Calculations on monoclinic NaNiO2 with r2SCAN+U yield an energy difference ΔE = E(AFM) − E(FM) with both states in the same structure of -4.5 meV per magnetic atom, a Δ(E_AFM − E_FM) per +1% volumetric strain of -0.21 meV per magnetic atom, a volume expansion with ferromagnetically aligned spins relative to antiferromagnetically aligned spins of -0.07 % and a ferromagnetic moment size normalised to that in the antiparallel configuration of 0.98.
Calculations on CuCrO2 [R-3m] with r2SCAN yield an energy difference ΔE = E(AFM) − E(FM) with both states in the same structure of -26.5 meV per magnetic atom, a Δ(E_AFM − E_FM) per +1% volumetric strain of 5.28 meV per magnetic atom, a volume expansion with ferromagnetically aligned spins relative to antiferromagnetically aligned spins of 1.11 %, a ferromagnetic moment size normalised to that in the antiparallel configuration of 1.02, an absolute change in E_AFM − E_FM at ΔV/V = +1% of 5.28 meV per magnetic atom and a magnitude of the volume change needed to make the two magnetic orders degenerate of 3.2 %.
With r2SCAN, we obtain for Fe2Ir [I4/mmm] an energy difference ΔE = E(AFM) − E(FM) with both states in the same structure of 63.5 meV per magnetic atom, a Δ(E_AFM − E_FM) per +1% volumetric strain of 0.99 meV per magnetic atom, a volume expansion with ferromagnetically aligned spins relative to antiferromagnetically aligned spins of 0.56 % and a ferromagnetic moment size normalised to that in the antiparallel configuration of 1.15.
Calculations on LiCuCr2O4 [P-3m1] with r2SCAN+U yield an energy difference ΔE = E(AFM) − E(FM) with both states in the same structure of -34.4 meV per magnetic atom, a Δ(E_AFM − E_FM) per +1% volumetric strain of 3.88 meV per magnetic atom, a volume expansion with ferromagnetically aligned spins relative to antiferromagnetically aligned spins of 1.01 %, a ferromagnetic moment size normalised to that in the antiparallel configuration of 1.01, a relative reduction in E_FM − E_AFM at ΔV/V = +1% of 11.3 % and an energy difference E_FM − E_AFM at the same geometry of 34 meV per magnetic atom.
With r2SCAN, we obtain for ScMnCo2 [Fm-3m] an energy difference ΔE = E(AFM) − E(FM) with both states in the same structure of 90.1 meV per magnetic atom, a Δ(E_AFM − E_FM) per +1% volumetric strain of -5.50 meV per magnetic atom and a ferromagnetic moment size normalised to that in the antiparallel configuration of 0.96.